First-principles data

Calculations on Rb₂Hg(SeO₃)₂ [R-3m, rhombohedral] with DFT-r2SCAN yield a vibrational entropy (50 K) of 55 J/(mol K), a vibrational entropy (100 K) of 139 J/(mol K), a vibrational entropy (200 K) of 260 J/(mol K), a vibrational entropy (298 K) of 344 J/(mol K), a vibrational entropy (600 K) of 516 J/(mol K) and a vibrational entropy (1000 K) of 650 J/(mol K). With DFT-r2SCAN, we obtain for FeRh2Zn [Fm-3m] an energy above hull of 0.0 meV/atom, a cohesive energy of 4.65 eV/atom, a states at Fermi level of 0.37 per eV per atom, an unenhanced Sommerfeld coefficient of 3.52 mJ/(mol K²) and a density of 10.24 g/cm³. Calculations on KGa(SO4)2 [C2/m] with DFT-r2SCAN yield an isochoric heat capacity (50 K) of 40 J/(mol K), an isochoric heat capacity (100 K) of 91 J/(mol K), an isochoric heat capacity (200 K) of 155 J/(mol K), an isochoric heat capacity (298 K) of 196 J/(mol K), an isochoric heat capacity (600 K) of 257 J/(mol K) and an isochoric heat capacity (1000 K) of 281 J/(mol K). With DFT-r2SCAN, we obtain for Sc₄SbP₂ [Cmcm, orthorhombic] an energy above hull of 24 meV/atom, a cohesive energy of 4.98 eV/atom, a states at Fermi level of 0.61 per eV per atom, an unenhanced Sommerfeld coefficient of 10.08 mJ/(mol K²), a density of 4.03 g/cm³ and a formation energy with spin-orbit coupling of -1.346 eV/atom. Calculations on amorphous Si56H34C10 at 2.097 g/cm³ with r²SCAN+rVV10 (remark: a learned potential made the glass; the alloy has partly unmixed) yield a vibrational entropy at 300 K of 1.79 k_B per atom and a zero-point energy of 139 meV/atom. Calculations on ZrGe₂N₄ [Pm, monoclinic] with PET-MAD, harmonic, at constant volume, on a structure that the potential relaxed and DFT didn't yield a harmonic heat capacity at 298 K by a learned potential of 121.1 J/(mol K). With DFT-r2SCAN, we obtain for ScVCu₄Al₂ [P4/mmm, tetragonal] an energy above hull of 70 meV/atom, a cohesive energy of 4.20 eV/atom, a states at Fermi level of 0.36 per eV per atom, an unenhanced Sommerfeld coefficient of 6.72 mJ/(mol K²) and a density of 6.08 g/cm³. Calculations on NdTiGe(001) surface [P4/nmm, tetragonal] (7.8 Å thin film) with PBEsol+DMFT yield an electronic heat capacity coefficient γ of 11.790 mJ/(mol K²).